{"compound": "monoclinic Ca2Ti5O12", "space_group": "C2/m, monoclinic", "method": "DFT (r2SCAN)", "volume of the unit cell [Å³]": 478.4, "number of formula units Z": 2, "volume per atom [Å³]": 12.59}
{"compound": "Mn4Co8ZnIn3", "space_group": "Pm-3m", "method": "DFT (r2SCAN)", "remark": "doubtful", "volume of the unit cell (Z = 1) [Å³]": 209.0}
{"compound": "trigonal Ti2FeF9", "space_group": "P-3m1, trigonal", "method": "DFT (r2SCAN)", "remark": "doubtful", "conventional cell volume [Å³]": 178.2, "number of atoms in the cell": 12}
{"compound": "Sb2O2ClF", "space_group": "Pc", "method": "r2SCAN+rVV10", "volume of the unit cell (Z = 2) [Å³]": 222.5, "volume per atom [Å³]": 18.54}
{"compound": "tetragonal BaSrNb2O6", "space_group": "P4/mmm, tetragonal", "method": "SevenNet-l3i5 (machine-learned potential)", "cell volume V [Å³]": 140.2, "number of formula units Z": 1}
{"compound": "hexagonal WCu5", "space_group": "P6_322, hexagonal", "method": "DFT-PBE", "cell volume V (12 atoms) [Å³]": 153.5}
{"compound": "A15 V3Pb", "method": "MS2", "unit cell volume (8 atoms) [Å³]": 122.6}
{"compound": "bcc wolfram", "method": "hybrid DFT (HSE06)", "volume of the conventional unit cell (2 atoms) [Å³]": 31.65}
{"compound": "RuCu2Be3", "space_group": "P-3m1", "method": "DFT (r2SCAN)", "cell volume V (6 atoms) [Å³]": 59.40, "volume per atom [Å³]": 9.900}
{"compound": "trigonal H2Sb2TiO6", "space_group": "P-3m1, trigonal", "method": "MACE-MPA-0+D3(BJ) (machine-learned potential)", "volume of the conventional unit cell [Å³]": 169.9, "number of formula units Z": 1, "volume per atom [Å³]": 15.44}
{"compound": "monoclinic Fe4Pt3Co", "space_group": "C2/m, monoclinic", "method": "DFT-PBEsol", "cell volume [Å³]": 204.7, "number of atoms in the cell": 16, "volume per atom [Å³]": 12.80}
{"compound": "orthorhombic titanium(IV) selenide", "space_group": "Pca2_1, orthorhombic", "method": "SevenNet-l3i5+D3(BJ) (machine-learned potential)", "cell volume [Å³]": 238.4, "number of atoms in the cell": 12}
{"compound": "Ca2SeF2", "space_group": "I4/mmm", "method": "DFT-PBEsol", "unit cell volume [Å³]": 171.8, "number of atoms in the cell": 10, "volume per atom [Å³]": 17.18}
{"compound": "orthorhombic PdIrGe2", "space_group": "Pmc2_1, orthorhombic", "method": "SevenNet-l3i5 (machine-learned potential)", "conventional cell volume (Z = 2) [Å³]": 131.1}
{"compound": "tetragonal Sc2ZrGaC", "space_group": "P4/mmm, tetragonal", "method": "DFT (r2SCAN)", "cell volume (5 atoms) [Å³]": 89.24}
{"compound": "orthorhombic Hg2GeO4", "space_group": "Fddd, orthorhombic", "method": "DFT (r2SCAN)", "unit-cell volume [Å³]": 830.5, "number of formula units Z": 8}
{"compound": "orthorhombic BaInNb2N5", "space_group": "Pna2_1, orthorhombic", "method": "r2SCAN+rVV10", "cell volume [Å³]": 621.7, "number of formula units Z": 4}
{"compound": "B2 PdIn", "method": "vdW-DF-cx", "cell volume [Å³]": 34.94, "number of atoms in the cell": 2, "volume per atom [Å³]": 17.47}
{"compound": "BaPdP2", "space_group": "Cmcm", "method": "DFT (r2SCAN)", "unit cell volume (Z = 4) [Å³]": 340.2, "volume per atom [Å³]": 21.26}
{"compound": "tetragonal CsTl3Sn2Cl12", "space_group": "P-4m2, tetragonal", "method": "r2SCAN+rVV10", "unit cell volume [Å³]": 495.6, "number of atoms in the cell": 18}
{"compound": "triclinic Sn2Si2O7", "space_group": "P-1, triclinic", "method": "DFT (r2SCAN)", "cell volume (Z = 4) [Å³]": 552.6}
{"compound": "Nb3Ge5As", "space_group": "C2", "method": "MS1", "unit-cell volume (18 atoms) [Å³]": 286.9}
{"compound": "C13H11NO", "space_group": "P-1", "method": "r2SCAN+rVV10", "volume of the unit cell [Å³]": 457.1, "number of atoms in the cell": 52}
{"compound": "monoclinic NbW3Se5Te3", "space_group": "Cm, monoclinic", "method": "rev-vdW-DF2", "unit cell volume [Å³]": 560.5, "number of formula units Z": 2}
{"compound": "cubic Ca6Pb2NF", "space_group": "Fm-3m, cubic", "method": "B3PW91", "unit cell volume (Z = 4) [Å³]": 964.6}
{"compound": "trigonal Ti2Ge2Nb2N3", "space_group": "P-3m1, trigonal", "method": "DFT (r2SCAN)", "cell volume (Z = 1) [Å³]": 110.2}
{"compound": "trigonal CsNa2Bi", "space_group": "P-3m1, trigonal", "method": "PET-OMAD-S (machine-learned potential)", "conventional cell volume [Å³]": 305.0, "number of formula units Z": 2}
{"compound": "orthorhombic AlMoO4", "space_group": "Cmmm, orthorhombic", "method": "r2SCAN+U", "volume of the unit cell [Å³]": 120.0, "number of atoms in the cell": 12, "volume per atom [Å³]": 10.00}
{"compound": "cubic NaBa4B3N6", "space_group": "Im-3m, cubic", "method": "DFT-PBEsol", "unit cell volume [Å³]": 481.3, "number of formula units Z": 2, "volume per atom [Å³]": 17.19}
{"compound": "PtFeCo3Ni3", "space_group": "C2/m", "method": "EAM (force field)", "cell volume (Z = 2) [Å³]": 179.6, "volume per atom [Å³]": 11.22}
{"compound": "trigonal HfPd2P2", "space_group": "P-3m1, trigonal", "method": "DFT-PBEsol", "conventional cell volume (5 atoms) [Å³]": 80.30}
{"compound": "pyrochlore In2Ru2O7", "method": "DFT (r2SCAN)", "unit-cell volume (Z = 8) [Å³]": 997.0, "volume per atom [Å³]": 11.33}